{"formula": "Mo2V", "sg": "#139", "xc": "r2SCAN meta-GGA", "lowest optical-branch frequency at the BZ center (negative for an imaginary mode) [cm-1]": 204.4, "mean linear thermal expansivity at 300 K [ppm/°C]": 5.292, "α_⊥c(300 K) [ppm/°C]": 5.197, "linear thermal expansion coefficient parallel to the c axis at 300 K [ppm/°C]": 5.480, "overall Grueneisen parameter (T = 300 K)": 1.530, "constant-pressure heat capacity at 300 K [J/(mol K)]": 69.69}